NiRhGe (space group Pnma) / r²SCAN+rVV10 / crystal density 10.23 g cm⁻³ / decomposition energy ΔEd (compound minus competing phases) -22 meV per atom / crystal binding energy relative to isolated atoms 5.37 eV atom⁻¹ / total DOS at the Fermi energy 0.67 per eV per atom
Ga2FeMn (space group I4/mmm, #139) / r2SCAN / crystal density 7.73 g cm⁻³ / decomposition energy ΔEd (compound minus competing phases) 9 meV per atom / crystal binding energy relative to isolated atoms 3.57 eV atom⁻¹ / total DOS at the Fermi energy 0.51 per eV per atom